Calculated properties

Task: estimate the r2SCAN meta-GGA result for Cs2RbPO4 (Imm2).
Answer: hole mass (along b) 4.1 m_e, hole mass (along c) 16 m_e and hole mass (along a) 22 m_e

Q: What does RPA+ on r2SCAN's orbitals give for Ca migration by the interstitial mechanism in AlN (wurtzite, charge +2) (remark: this method missed its lab check)?
A: The migration barrier (within the (0 0 1) plane) is 0.77 eV.

Task: estimate the r2SCAN+rVV10 result for Cs2LaPaS4 (cesium lanthanum protactinium sulfide) (P2/m).
Answer: energy of formation -1.9 eV per atom

Task: estimate the HSE06 hybrid DFT result for La2NiZn (Amm2).
Answer: volume 26 Å³ per atom

Q: What does r2SCAN with HSE06 band edges give for the PdTe/Ge(100) contact (remark: this method failed its lab check)?
A: The electron barrier is 0.65 eV and the hole barrier is 0.00 eV.

Q: What does HSE06+SOC give for p-type conduction in β-Zn2BaAs2?
A: The highest power factor over relaxation time (300 K) is 5.2 ×10¹⁰ W/(m K² s), the highest power factor over relaxation time (600 K) is 24 ×10¹⁰ W/(m K² s) and the highest power factor over relaxation time (900 K) is 51 ×10¹⁰ W/(m K² s).

Q: What does DFT (PBEsol) give for Zn3AsCl2I (Pm) (on the lattice of Zn3PCl2I)?
A: The lowest optical phonon at the zone centre (negative if imaginary) is 41.13 cm⁻¹.

Task: estimate the SevenNet-0 (machine-learned potential) result for ZrTiS4 (Imma) (remark: doubtful: the cell and its end members may not have kept one structure).
Answer: energy of mixing from TiS2 and ZrS2 in the Fd-3m structure 14.75 meV/atom

Task: estimate the DFT (PBEsol) result for Mg5Cd3C4 (magnesium cadmium carbide) (P-43m) (remark: doubtful: the cell and its end members may not have kept one structure).
Answer: energy of mixing from Mg2C and Cd2C in the Fm-3m structure -44.35 meV/atom

Q: What does r2SCAN meta-GGA give for a film of amorphous Ge0.6Sc0.4O1.8 on GaN (remark: a learned potential made the glass)?
A: The insulator density is 3.742 g/cm³ and the insulator's optical permittivity is 3.105.

Task: estimate the r2SCAN meta-GGA result for the Ta-Nb compound TaNb (P21/m).
Answer: states at the Fermi level 1.30 per eV per atom

Task: estimate the r2SCAN+rVV10 result for C11H12F2O4 (C2).
Answer: mean Bader charge (C) 0.33 e, mean Bader charge (H) 0.21 e, mean Bader charge (O) -1.17 e and mean Bader charge (F) -0.69 e